Formula  Space group  Functional  Remark  Result
Nb$_{2}$Mn$_{3}$Al  P4/mmm, #123  r2SCAN  -  conventional cell volume 91.69 Å³; number of atoms in the cell 6; volume per atom 15.28 Å³
Sr$_{4}$CoAg$_{3}$  R$\bar{3}$m, #166  PET-OMat-S (machine-learned potential)  not the ground state  conventional cell volume (hexagonal axes) 695.2 Å³; number of atoms in the cell 24
BeCd$_{3}$HgS$_{5}$  P1, #1  SevenNet-0 (machine-learned potential)  -  conventional cell volume 234.0 Å³; number of formula units Z 1
Y$_{2}$ScGaN$_{4}$  R$\bar{3}$m, #166  PBE  -  conventional cell volume (hexagonal axes, 24 atoms) 305.2 Å³
Zr$_{3}$S  P6$_{3}$22, #182  PBE  -  conventional cell volume (8 atoms) 174.1 Å³
NaF$_{3}$  C2/m, #12  r2SCAN  -  conventional cell volume 107.7 Å³; number of formula units Z 2
GaSiP  R3m, #160  r2SCAN  -  conventional cell volume (hexagonal axes, Z = 6) 364.0 Å³; volume per atom 20.22 Å³
MgP  P$\bar{6}$2m, #189  PET-MAD-S 1.6 (machine-learned potential)  -  conventional cell volume 226.1 Å³; number of atoms in the cell 12
Nb7WCo16  P-43m  r2SCAN  -  conventional cell volume 295.5 Å³; number of atoms in the cell 24
Nb$_{3}$Co$_{3}$C  Fd$\bar{3}$m, #227  PBEsol  -  conventional cell volume 1403 Å³; number of formula units Z 16; volume per atom 12.53 Å³
BeZn$_{2}$CdSeTe$_{3}$  Cm, #8  r2SCAN  -  conventional cell volume (Z = 2) 433.0 Å³; volume per atom 27.06 Å³
AgCuIn$_{2}$  Pmm2, #25  PET-MAD-S 1.6 (machine-learned potential)  -  conventional cell volume (Z = 1) 76.30 Å³; volume per atom 19.07 Å³
FeSi-type CrGe  -  PET-OMat-S (machine-learned potential)  -  conventional cell volume (8 atoms) 111.9 Å³; volume per atom 13.99 Å³
AuCuAl2  P21/m  PBEsol  -  conventional cell volume 122.9 Å³; number of formula units Z 2; volume per atom 15.36 Å³
Rb$_{2}$KWS$_{4}$  I$\bar{4}$, #82  r²SCAN+rVV10  -  conventional cell volume 524.0 Å³; number of formula units Z 2; volume per atom 32.75 Å³
TeAs2  P-3m1  r²SCAN+D4  -  conventional cell volume 224.5 Å³; number of formula units Z 3; volume per atom 24.94 Å³
Sc4SnSbN  Cmcm  r2SCAN  -  conventional cell volume 567.8 Å³; number of formula units Z 4
Ag$_{3}$As$_{11}$  Cm, #8  r2SCAN  -  conventional cell volume 701.4 Å³; number of atoms in the cell 28
Cs$_{2}$BaTa$_{2}$O$_{7}$  I4/mmm, #139  r2SCAN  -  conventional cell volume (Z = 2) 396.7 Å³
As$_{2}$NH$_{3}$I$_{4}$  P1, #1  r²SCAN+D4  -  conventional cell volume (10 atoms) 282.7 Å³
Pb$_{2}$GeSn  P3m1, #156  PBEsol  -  conventional cell volume 137.4 Å³; number of atoms in the cell 4
Ba$_{24}$Zr$_{3}$RuO$_{31}$S  Pmm2, #25  r2SCAN  -  conventional cell volume (Z = 1) 1256 Å³
ZrTe  P4/nmm, #129  r²SCAN+D4  -  conventional cell volume 102.7 Å³; number of formula units Z 2
Ga$_{2}$Al$_{2}$SbAs$_{3}$  Fmm2, #42  PBEsol  -  conventional cell volume (32 atoms) 779.5 Å³
Np$_{2}$Rh$_{2}$In  P4/mbm, #127  optPBE-vdW  -  conventional cell volume 212.1 Å³; number of atoms in the cell 10
W$_{3}$MoS$_{8}$  P$\bar{6}$m2, #187  PBE+D3(BJ)  -  conventional cell volume 208.5 Å³; number of formula units Z 1; volume per atom 17.38 Å³
MoPNSe$_{3}$  Amm2, #38  r²SCAN+rVV10  -  conventional cell volume (Z = 4) 518.6 Å³
Ba$_{2}$SrAlO  P4/mmm, #123  PBEsol  -  conventional cell volume (Z = 1) 148.4 Å³
NaBaP3O9  P212121  r²SCAN+D4  -  conventional cell volume (56 atoms) 773.9 Å³
Sr$_{3}$AgIn$_{3}$  C2/m, #12  r2SCAN  -  conventional cell volume (28 atoms) 903.0 Å³; volume per atom 32.25 Å³
Th$_{2}$Rh$_{6}$B  Fm$\bar{3}$m, #225  r2SCAN  -  conventional cell volume 580.0 Å³; number of atoms in the cell 36
alpha-Ag$_{3}$VO$_{4}$  -  PBE  -  conventional cell volume (32 atoms) 491.5 Å³